DFT results

| Compound | Symmetry | Functional | Result |
|---|---|---|---|
| Au$_5$Ba$_4$Ge$_3$ | No. 8 | r2SCAN | unit cell volume (24 atoms) 658.6 Å³ |
| C$_{11}$H$_{13}$NO | No. 4 | r2SCAN+rVV10 | volume of the unit cell 443.6 Å³; number of atoms in the cell 52 |
| colquiriite-type CoCaLiF$_6$ | - | r2SCAN | unit-cell volume (Z = 2) 210.2 Å³; volume per atom 11.68 Å³ |
| TaSnRbO$_5$ | No. 11 | r2SCAN | unit cell volume 264.3 Å³; number of atoms in the cell 16 |